With r2SCAN meta-GGA, we obtain for MgMnNi2 [P4/mmm] a minimum manganese–nickel bond distance d_min of 2.50 angstrom and a minimum magnesium–nickel bond distance d_min of 2.64 angstrom.
Calculations on O-site N (NO) in Sr2GeO4 [Pna21] (under growth conditions most conducive to the defect, on the 4a site at (0.25, 0.51, 0.36)) with r2SCAN with HSE06 band edges yield a formation energy ΔEf with the Fermi level at the center of the bandgap of 2.29 eV.
With GW (G₀W₀@r2SCAN), we obtain for Sb4S2SeTe3 [Cm] a calculated band-gap energy of 0.68 eV.
With r2SCAN meta-GGA, we obtain for NaMg3(CO3)4 [R32] a minimum carbon–oxygen bond distance d_min of 1.27 angstrom, a minimum magnesium–oxygen bond distance d_min of 2.02 angstrom and a minimum sodium–oxygen bond distance d_min of 2.45 angstrom.